PBE gives SmCuGa3 [I-4m2] a unit-cell volume of 191.5 Å³ and a number of atoms in the cell of 10.
r2SCAN gives Ni2ZrSn [Fm-3m] a unit cell volume of 245.8 Å³ and a number of atoms in the cell of 16.
MS0 gives Pd2 Sr1 Zr1 [P4/mmm] a volume of the conventional unit cell of 88.37 Å³, a number of atoms in the cell of 4 and a volume per atom of 22.09 Å³.
PBEsol predicts that AlPN2 [R3m] has a cell volume V (hexagonal axes, 12 atoms) of 123.8 Å³ and a volume per atom of 10.31 Å³.
PBEsol predicts that Ca2 Mn1 Ni1 O6 [P4/mmm] has a unit-cell volume (Z = 1) of 101.7 Å³.
PBE predicts that luzonite-type InGa₃P₄ has a unit cell volume of 179.9 Å³ and a number of atoms in the cell of 8.
PBEsol predicts that BaSrHf2O6 [Amm2] has a conventional cell volume (20 atoms) of 277.7 Å³.
PBEsol gives In1 Mg8 [I4/mmm] a volume of the unit cell of 403.0 Å³ and a number of atoms in the cell of 18.